| formula | symmetry | system | functional | result |
|---|---|---|---|---|
| Bi2B3Br3 | I4/mcm | - | r2SCAN+rVV10 | volumetric mass density 5.25 g/cc; energy above the lowest-energy combination of other phases 20 meV/atom; energy of cohesion 3.94 eV/atom |
| CsCl4 | P21/c | - | r2SCAN+rVV10 | me* (DOS) 28 mₑ; conduction-band effective DOS at 300 K 3.7e+21 cm^-3; gap to the next-higher conduction band 0.00 eV; effective mass of a hole (m*h) 11 mₑ; hole DOS mass mdh 13 mₑ; NV (300 K) 1.1e+21 cm^-3 |
| Pd2PtB | Pmmn | - | r2SCAN | nearest-neighbour bond length d(Pt–B) 2.11 Å; nearest-neighbour bond length d(Pd–B) 2.17 Å |
| K2PdSe2 | Cmc21 | lattice parameters set to K2PdS2 values | r2SCAN | theoretical bandgap 1.29 eV |
| Sr2Bi2O7 | Imma | Li on Sr's site, site 4a at 0 0 0 | r2SCAN with HSE06 band edges | number of unpaired spins in charge state +1 0.00; number of unpaired spins in charge state 0 1; number of unpaired spins in charge state -1 0.00 |
| Ti4SnO10 | P-1 | - | r2SCAN | energy above the convex hull 30 meV/atom; energy of cohesion 6.36 eV/atom; volumetric mass density 4.83 g/cc; formation enthalpy with spin-orbit coupling -3.003 eV/atom |
| TmAgSe2 | P-421m | - | PBEsol | E_form -1.09 eV/atom |
| Ca2Mg2Cu | - | (11-20) film, about 8 Å thick (on the ordered crystal's own axes), with Sr for the outermost Ca | PBEsol | DOS within ~0.2 eV of EF 0.860 states/eV per atom |
| GeP | R3m | temperature: 600 K | r2SCAN+rVV10 | phonon frequency at 50% of cumulative κ_lat (grain size 100 nm) 98 1/cm; phonon frequency at 90% of cumulative κ_lat (grain size 100 nm) 153 1/cm |
| Y3RhSi2 | Pnma | - | r2SCAN | Vzz at the Rh nucleus 17.8 ×10²¹ V/m²; η of the EFG at Rh 0.03 |
| cubic calcium fluoride (110) with a monoclinic dicopper tin trisulfide (010) overlayer | - | - | r2SCAN+rVV10 with HSE06 band edges | valence band step from CaF2 to Cu2SnS3 5.26 eV; conduction band step from CaF2 to Cu2SnS3 -3.63 eV |
| Ba2ZrPbO6 | P4/mmm | - | MACE-MPA-0 (machine-learned potential) | bulk modulus B 119 GPa |
| NiAs-type BaO | P63/mmc | Sr on Ba's site | r2SCAN with HSE06 band edges | photoluminescence linewidth at 300 K for recombination of a conduction-band electron with the defect in charge state +1 0.54 eV |
| Cd3Te2S | Cc | - | G0W0@r2SCAN | theoretical G0W0 band gap 1.75 eV |
| CsRb3Se2 | Pmc21 | - | r2SCAN+rVV10 | V/N 38.9 Å3/atom |
| Tl2ReTcS4 | R-3 | - | r2SCAN+rVV10 | E_form -0.61 eV/atom |